{"formula": "orthorhombic TbRuB2", "sg": "Pnma, #62", "xc": "r²SCAN", "bulk modulus K [GPa]": 193}
{"formula": "tetragonal AgPbSeF", "sg": "P4/nmm, #129", "xc": "PET-MAD-S 1.6 (machine-learned potential)", "bulk modulus K [GPa]": 59}
{"formula": "trigonal Fe2Co", "sg": "P-3m1, #164", "xc": "r²SCAN", "bulk modulus K [GPa]": 198}
{"formula": "rhombohedral Hf3Zn7Al2", "sg": "R-3m, #166", "xc": "r²SCAN", "bulk modulus K [GPa]": 118}
{"formula": "Pd3Pt7", "sg": "C2/m", "xc": "r²SCAN", "bulk modulus K [GPa]": 240}
{"formula": "tetragonal Pd7SnSi2", "sg": "I4/mmm, #139", "xc": "r²SCAN", "bulk modulus K [GPa]": 172}
{"formula": "tetragonal MoNi9Al2", "sg": "P4/mmm, #123", "xc": "MACE-MPA-0 (machine-learned potential)", "bulk modulus K [GPa]": 197}
{"formula": "orthorhombic Li6NBr3", "sg": "Ibca, #73", "xc": "r²SCAN", "bulk modulus K [GPa]": 26}
{"formula": "orthorhombic La4SbS3", "sg": "Pmmm, #47", "xc": "r²SCAN+rVV10", "bulk modulus K [GPa]": 76}
{"formula": "rhombohedral Pb2CdSnS4", "sg": "R-3m, #166", "xc": "r²SCAN", "bulk modulus K [GPa]": 63}
{"formula": "DyCuIn", "sg": "P-62m", "xc": "r²SCAN", "bulk modulus K [GPa]": 85}
{"formula": "orthorhombic Ba2Pd2Zn", "sg": "Immm, #71", "xc": "r²SCAN", "bulk modulus K [GPa]": 39}
{"formula": "hcp Cd", "sg": "P63/mmc", "lab value": "bulk modulus = 47.1 GPa", "xc": "OFR2", "bulk modulus K [GPa]": 53}
{"formula": "orthorhombic LaPt4Si", "sg": "Cmmm, #65", "xc": "MACE-MPA-0 (machine-learned potential)", "bulk modulus K [GPa]": 169}
{"formula": "cubic ordered Zr0.5Ti0.5Fe2", "sg": "F-43m, #216", "xc": "r²SCAN", "bulk modulus K [GPa]": 142}
{"formula": "orthorhombic BaMgAl2Si", "sg": "Imm2, #44", "xc": "GGA-PBEsol", "bulk modulus K [GPa]": 54}
{"formula": "orthorhombic AuZnIn2", "sg": "Amm2, #38", "xc": "r²SCAN", "bulk modulus K [GPa]": 68}
{"formula": "tetragonal RhCu3Al4", "sg": "P4/mmm, #123", "xc": "r²SCAN", "bulk modulus K [GPa]": 151}
{"formula": "orthorhombic Y2Cd3In3", "sg": "Pmmm, #47", "xc": "r²SCAN", "bulk modulus K [GPa]": 63}
{"formula": "orthorhombic FeHf8Te6", "sg": "Pmmn, #59", "xc": "r²SCAN", "bulk modulus K [GPa]": 66}
{"formula": "Ca3Ag6Sn5", "sg": "Immm", "xc": "r²SCAN", "bulk modulus K [GPa]": 64}
{"formula": "trigonal LaInCu2O4", "sg": "P-3m1, #164", "xc": "SevenNet-l3i5+D3(BJ) (machine-learned potential)", "bulk modulus K [GPa]": 109}
{"formula": "Ba4CaTa3O12", "sg": "Im-3m", "xc": "r²SCAN", "bulk modulus K [GPa]": 155}
{"formula": "tetragonal CuZn2AlSe4", "sg": "I-42m, #121", "xc": "PET-OMat-S (machine-learned potential)", "bulk modulus K [GPa]": 60}